[MACE-MPA-0 (machine-learned potential)] SnTi3 (space group Pm-3n): volume of the conventional unit cell (Z = 2) = 142.9 Å³, volume per atom = 17.87 Å³
[r²SCAN] AsFe3GaTe3 (space group P-3m1): volume of the conventional unit cell (Z = 2) = 371.4 Å³
[PBE] AlGa2Lu2N5 (space group I4mm): conventional cell volume = 226.0 Å³, number of atoms in the cell = 20
[r2SCAN+U] BF6Ni (space group P-1): cell volume (Z = 10) = 979.2 Å³, volume per atom = 12.24 Å³